| formula | symmetry | case | method | result |
|---|---|---|---|---|
| Sc2Ta4Sn3C3 | C2/c | - | r²SCAN | distance to the convex hull 60 meV atom⁻¹; atomisation energy per atom 6.63 eV per atom; electronic density of states at the Fermi level N(EF) 0.41 per eV per atom; bare electronic specific heat coefficient γ 11.6 mJ/(mol K²); ρ 10.35 g/cc; formation energy with SOC -0.592 eV per atom |
| CH3NH3F | R3m, rhombohedral | - | r2SCAN+rVV10 | isochoric molar heat capacity at 50 K 21.6 J/(mol K); isochoric molar heat capacity at 100 K 45.0 J/(mol K); isochoric molar heat capacity at 200 K 66.6 J/(mol K); isochoric molar heat capacity at 298 K 80.1 J/(mol K); isochoric molar heat capacity at 600 K 121.5 J/(mol K); isochoric molar heat capacity at 1000 K 160.2 J/(mol K) |
| CoNi4 | I4/m, tetragonal | strained +1.5% in shear between [110] and [001] | PBEsol+DMFT | linear specific heat coefficient γ 129.80 mJ/(mol K²) |
| CsLi2(OH)3 | P21/m, monoclinic | - | r²SCAN | entropy of lattice vibrations at 50 K 18.9 J/(mol K); entropy of lattice vibrations at 100 K 52.2 J/(mol K); entropy of lattice vibrations at 200 K 115.2 J/(mol K); entropy of lattice vibrations at 298 K 168.3 J/(mol K); entropy of lattice vibrations at 600 K 286.2 J/(mol K); entropy of lattice vibrations at 1000 K 383.4 J/(mol K) |
| Sc3CSe2 | Immm, orthorhombic | - | r²SCAN | distance to the convex hull 46 meV atom⁻¹; atomisation energy per atom 5.63 eV per atom; electronic density of states at the Fermi level N(EF) 0.34 per eV per atom; bare electronic specific heat coefficient γ 4.74 mJ/(mol K²); ρ 4.75 g/cc |
| Co8N | Fm-3m | (111) surface, 16.4 Å film | PBEsol+DMFT | linear specific heat coefficient γ 172.89 mJ/(mol K²) |
| Mo2VSe2Te4 | P3m1, trigonal | (0001)-plane biaxial strain: +2% | PBEsol+DMFT | linear specific heat coefficient γ 22.869 mJ/(mol K²) |
| MgHf3Zr2N6 | C2/m, monoclinic | - | r²SCAN | distance to the convex hull 28 meV atom⁻¹; atomisation energy per atom 6.92 eV per atom; electronic density of states at the Fermi level N(EF) 0.18 per eV per atom; bare electronic specific heat coefficient γ 5.2 mJ/(mol K²); ρ 9.85 g/cc; formation energy with SOC -1.843 eV per atom |
| Sc2Ru3Zn | R-3m, rhombohedral | - | r²SCAN | distance to the convex hull 60 meV atom⁻¹; atomisation energy per atom 5.12 eV per atom; electronic density of states at the Fermi level N(EF) 0.61 per eV per atom; bare electronic specific heat coefficient γ 8.70 mJ/(mol K²); ρ 7.82 g/cc |
| Cu2Hg2SiSe5 | P-4, tetragonal | - | PET-MAD, harmonic, at constant volume, on a structure that the potential relaxed and DFT didn't | constant-volume heat capacity CV at 298 K (MLIP, harmonic approximation) 236 J/(mol K) |
| ZrTaAlC | P-3m1 | - | r²SCAN | distance to the convex hull 102 meV atom⁻¹; atomisation energy per atom 6.85 eV per atom; electronic density of states at the Fermi level N(EF) 0.32 per eV per atom; bare electronic specific heat coefficient γ 3.00 mJ/(mol K²); ρ 8.22 g/cc; formation energy with SOC -0.640 eV per atom |
| Zr4Mn2In5 | P2/m, monoclinic | - | r²SCAN | distance to the convex hull 53 meV atom⁻¹; atomisation energy per atom 4.04 eV per atom; electronic density of states at the Fermi level N(EF) 0.50 per eV per atom; bare electronic specific heat coefficient γ 13.0 mJ/(mol K²); ρ 7.48 g/cc |